First-principles data

According to PBEsol, silver(I) tetrafluoroborate (AgBF4) (space group Cmcm) has a bulk elastic modulus of 32 GPa.